BaMnCuAs2 [I-4m2] / DFT (r2SCAN) / Ba-site V_zz -1.66 ×10²¹ V/m² / barium electric field gradient (EFG) asymmetry parameter 0.00 / unsigned quadrupole coupling constant (QCC) of Ba 9.48 MHz / highest zero-field quadrupole resonance frequency of the Ba nuclei 4.74 MHz / Mn-site V_zz 2.04 ×10²¹ V/m² / manganese electric field gradient (EFG) asymmetry parameter 0.00